Compound & Space group & Theory & ρλ figure of merit along the worst transport axis [×10⁻¹⁶ Ω m²] & Current spin polarization [%] \\
\hline
ScZr4TiSi4 & P4/m & r2SCAN meta-GGA & 34.1 & 13 \\